formula  space group  method  cell volume [Å³]  number of formula units Z  volume per atom [Å³]
Si4GeCSn2  Pm, monoclinic  r²SCAN  167.8  1  20.97